Calculated properties

Compound; Space group; Functional; Result
trigonal Tm2ZnGa3; P3m1; r2SCAN; "density 8.86 g/cm³; energy above competing phases 21 meV/atom; states at Fermi level 0.46 per eV per atom"
monoclinic RbSn2F5; P21/m; r2SCAN+rVV10; "density 4.68 g/cm³; energy above competing phases 37 meV/atom; cohesive energy 4.12 eV/atom"